Simulation summary

compound  theory  result
Fm-3m Th(110) on C2/m BiSe2(100)  r²SCAN+rVV10  shortest distance across the interface 2.81 Å; interface dipole barrier -2.01 eV
I41/a BaAu2O4(112) on Fm-3m CaF2(110)  r²SCAN+rVV10  shortest distance across the interface 2.05 Å
Fm-3m ErSb(100) on P42/mnm GeO2(100)  r²SCAN+rVV10  shortest distance across the interface 2.17 Å; interface dipole barrier -1.76 eV
TiC(100)/Ge(100) interface  r²SCAN+rVV10  shortest distance across the interface 1.99 Å; interface dipole barrier 0.243 eV
Sn(100)/InGaAs2(100) [zincblende (110)] interface  r²SCAN+rVV10  shortest distance across the interface 2.72 Å; interface dipole barrier -0.469 eV
Fm-3m ZrN(100) on R-3c Ga2O3(01-12)  r²SCAN+rVV10  shortest distance across the interface 2.07 Å; interface dipole barrier -1.45 eV
P63/mmc C(0001) on Pm-3m RbAu(110)  r²SCAN+rVV10  shortest distance across the interface 3.40 Å; interface dipole barrier 0.576 eV
TiAl(110)/InGaN2(100) [wurtzite (11-20)] interface  r²SCAN+rVV10  shortest distance across the interface 1.94 Å; interface dipole barrier 0.63 eV
ScRh3(100)/BiOCl(001) interface  r²SCAN+rVV10  shortest distance across the interface 2.44 Å
Fe(110)/LuNbO4(22-1) interface  r²SCAN+rVV10  shortest distance across the interface 1.98 Å; interface dipole barrier 0.26 eV
Au(110)/P2O5(100) interface  r²SCAN+rVV10  shortest distance across the interface 2.72 Å; interface dipole barrier 0.249 eV
TiTe2(0001)/As2Te3(001) interface  r²SCAN+rVV10  shortest distance across the interface 3.32 Å; interface dipole barrier 0.19 eV
R3m BaTiO3(11-20) on P41212 SiO2(100)  r²SCAN+rVV10  shortest distance across the interface 1.61 Å
LaPd3(111)/CaO2H2(0001) interface  r²SCAN+rVV10  shortest distance across the interface 2.13 Å; interface dipole barrier 2.25 eV
I-4 Ti3Ge(110) on P2/c Lu2WO6(101)  r²SCAN+rVV10  shortest distance across the interface 1.91 Å; interface dipole barrier -0.70 eV
TiW(110) [bcc (110)]/KMgH3(110) interface  r²SCAN+rVV10  shortest distance across the interface 1.85 Å; interface dipole barrier 1.74 eV
Au(111)/LiB3O5(100) interface  r²SCAN+rVV10  shortest distance across the interface 2.83 Å; interface dipole barrier 0.482 eV
TmIn3(100)/ZnO2H2(101) interface  r²SCAN+rVV10  shortest distance across the interface 2.15 Å; interface dipole barrier 0.20 eV
Au(100)/LaOCl(001) interface  r²SCAN+rVV10  shortest distance across the interface 2.84 Å; interface dipole barrier 0.615 eV
Co2FeSi(110)/HgCdTe2(100) [zincblende (110)] interface  r²SCAN+rVV10  shortest distance across the interface 2.52 Å; interface dipole barrier 0.51 eV
Zr(0001)/CuAlSe2(101) interface  r²SCAN+rVV10  shortest distance across the interface 2.65 Å; interface dipole barrier 0.277 eV
Pm-3m MgPd(111) on P-6m2 InSe(0001)  r²SCAN+rVV10  shortest distance across the interface 2.57 Å; interface dipole barrier -0.08 eV
YRh2(110)/HgCdTe2(112) [zincblende (110)] interface  r²SCAN+rVV10  shortest distance across the interface 2.62 Å; interface dipole barrier -0.34 eV
Ir(111)/Al4C3(0001) interface  r²SCAN+rVV10  shortest distance across the interface 2.31 Å; interface dipole barrier 2.10 eV
Co2Si(001)/MgO(100) interface  r²SCAN+rVV10  shortest distance across the interface 2.13 Å; interface dipole barrier 1.54 eV
HgCdTe2(001) [zincblende (100)]/InGaSb2(001) [zincblende (100)] interface, coincidence cell 2  r²SCAN+rVV10  minimum film–substrate interatomic distance 2.75 Å
AuSn(0001)/MgBr2(0001) interface  r²SCAN+rVV10  shortest distance across the interface 3.01 Å
Nb(110)/NaLuS2(10-14) interface  r²SCAN+rVV10  shortest distance across the interface 2.57 Å; interface dipole barrier 1.78 eV
Au(111)/GdScO3(001) interface, coincidence cell 2  r²SCAN+rVV10  shortest distance across the interface 2.22 Å; interface dipole barrier 1.14 eV
P63/mmc Ti(10-10) on C2/c Lu2SiO5(20-1)  r²SCAN+rVV10  shortest distance across the interface 1.93 Å; interface dipole barrier 1.21 eV
Fddd TiSi2(010) on R-3 ZnSnF6(01-12)  r²SCAN+rVV10  shortest distance across the interface 1.85 Å; interface dipole barrier -2.23 eV
Bi(0001)/Ag2SO4(001) interface  r²SCAN+rVV10  shortest distance across the interface 2.88 Å; interface dipole barrier -0.96 eV